{"formula": "I-4 Ni3P(110) on Fm-3m LiF(100)", "xc": "r²SCAN+rVV10 with HSE06 band edges", "remark": "this method failed a lab check: a barrier's change between two metals on one substrate", "n-SBH [eV]": 6.55, "p-SBH [eV]": 5.30}
{"formula": "LaNiPt", "sg": "P-6m2", "xc": "r²SCAN", "average La Bader charge [e]": 1.62, "average Ni Bader charge [e]": -0.31, "average Pt Bader charge [e]": -1.31}
{"formula": "cubic barium disilicide", "xc": "LDA", "wavenumber of the lowest-lying optical phonon at the Brillouin zone centre (negative if imaginary) [cm-1]": 55.65}
{"formula": "VWSe3Te", "sg": "P3m1, #156", "case": "on the lattice of TaWSe3Te", "xc": "rVV10", "remark": "without LO-TO splitting", "maximum zone-center phonon frequency (no LO-TO splitting) [cm-1]": 308}
{"formula": "CrAu8Ga2", "sg": "C2/m", "xc": "r²SCAN", "magnetization [T]": 0.25, "spin polarization of the density of states at the Fermi level [%]": 16}
{"formula": "Ca4Pd2AgAu", "sg": "R-3m, #166", "xc": "r²SCAN", "unscreened Drude plasma energy [eV]": 5.49, "lowest plasmon energy [eV]": 9.73, "−ε′/ε″ (633 nm)": 1.4, "solar absorptance α_s (opaque) [%]": 32, "light transmittance τ_v of a 10 nm layer [%]": 48, "hyperbolic bandwidth [eV]": 0.00}
{"formula": "Lu3Ba on amorphous HfSiO4", "xc": "r²SCAN", "remark": "a learned potential made the glass", "vacuum work function of the separated metal slab [eV]": 2.291, "unrelaxed work of adhesion [J/m^2]": 2.863}
{"formula": "Cs2Mn3Te4", "sg": "Ibam, #72", "xc": "r²SCAN+rVV10", "n-type DOS effective mass [m_e]": 3.8, "conduction-band effective DOS at room temperature [cm^-3]": 1.9e+20, "energy distance to the next-lowest conduction band with the same spin orientation [eV]": 0.01, "m_h* [m_e]": 2.9, "density of states effective mass of holes [m_e]": 4.4, "VB effective density of states at room temperature [cm^-3]": 2.3e+20}
{"formula": "La2ScSbO7", "sg": "Imma", "case": "electrons", "xc": "r²SCAN + spin-orbit coupling", "S (600 K, doping 1e+18 cm⁻³) [μV K⁻¹]": -522, "S (600 K, doping 1e+19 cm⁻³) [μV K⁻¹]": -326, "S (600 K, doping 1e+20 cm⁻³) [μV K⁻¹]": -147, "S (600 K, doping 1e+21 cm⁻³) [μV K⁻¹]": -39}
{"formula": "HfSnS3", "sg": "Pnma", "case": "electrons", "xc": "HSE06 + spin-orbit coupling", "S (600 K, doping 1e+18 cm⁻³) [μV K⁻¹]": -645, "S (600 K, doping 1e+19 cm⁻³) [μV K⁻¹]": -447, "S (600 K, doping 1e+20 cm⁻³) [μV K⁻¹]": -252, "S (600 K, doping 1e+21 cm⁻³) [μV K⁻¹]": -73}
{"formula": "MgIrSn3", "sg": "C2/m, #12", "case": "119Sn nuclear gamma resonance (NGR) spectrum", "xc": "r²SCAN", "mean IS (vs. CaSnO3 or SnO2) [mm/s]": 2.15}
{"formula": "ScRu3C", "sg": "Pm-3m", "xc": "PBEsol", "wavenumber of the lowest-lying optical phonon at the Brillouin zone centre (negative if imaginary) [cm-1]": 126.7, "λ": 0.271, "electron mean free path (EMFP) at room temperature [nm]": 8.704}